SrAgIn (C2/m) by PBEsol → min. optical phonon freq. at Γ (imag. as negative) 63.13 1/cm, EPC constant λ 0.373, electron mean free path at 300 K 6.989 nm
gallium vanadate (Cmcm), O interstitial by r2SCAN with HSE06 band edges (remark: further charges may be stable) → trap level E_t − E_v (0/+) 1.59 eV, trap depth E_c − E_t (0/+) 3.18 eV, trap level E_t − E_v (2−/0) 3.34 eV, trap depth E_c − E_t (2−/0) 1.42 eV